Simulation summary

Formula	Space group	Case	Functional	Remark	Result
ScGa3Al2N6	P-4m2	neutral Ga vacancy (site 1 of 2), 48-atom cell	DFT-r2SCAN	doubtful: the cell, or its vacuum, may be too small for this result	net spin moment of the cell 1 μB; largest spin moment on one atom 0.399 μB
AlSiSe3	P-31m	silicon vacancy defect	r²SCAN+rVV10 with HSE06 band edges	further charges may be stable	transition level above valence band (0/-2) 1.25 eV; transition level below conduction band (0/-2) 1.26 eV
cubic Y2O3	Ia-3	Ca on Y's site next to N on O's site	PBE0	-	binding energy (positive if they attract) (Ca_Y(-1) + N_O(+4) → Ca_Y–N_O(+3)) 1.72 eV; binding energy (positive if they attract) (Ca_Y(-1) + N_O(+3) → Ca_Y–N_O(+2)) 1.67 eV; binding energy (positive if they attract) (Ca_Y(-1) + N_O(+2) → Ca_Y–N_O(+1)) 0.79 eV; binding energy (positive if they attract) (Ca_Y(-1) + N_O(0) → Ca_Y–N_O(-1)) 0.03 eV; binding energy (positive if they attract) (Ca_Y(-1) + N_O(-1) → Ca_Y–N_O(-2)) -0.59 eV
monoclinic Ga2O3 (100) with a tetragonal GeO2 (110) overlayer	-	-	r²SCAN+rVV10 with HSE06 band edges	-	valence offset (film less substrate) -2.18 eV; conduction offset (film less substrate) -2.60 eV
Ca3Ni2Zn9	Immm	-	DFT-r2SCAN	-	formation energy -0.26 eV per atom
Co2IrO6	P42/mnm	193Ir Mössbauer spectrum	DFT-r2SCAN	-	isomer shift against Ir metal (Ir) 0.43 mm/s
amorphous zirconium silicon oxynitride (Si/(Zr+Si) = 0.49, N/(N+O) = 0.33)	-	-	r²SCAN+rVV10	a learned potential made the glass	density 4.25 g/cm³
ZrAgSi	P-6m2	-	DFT-r2SCAN	-	electrons per atom (filled shells, Zr 4d) 3.3; band centre from the Fermi level (filled shells, Zr 4d) -2.43 eV; electrons per atom (filled shells, Ag 4d) 9.7; band centre from the Fermi level (filled shells, Ag 4d) -6.19 eV; electrons per atom (filled shells, Si 3p) 3.1; band centre from the Fermi level (filled shells, Si 3p) -3.68 eV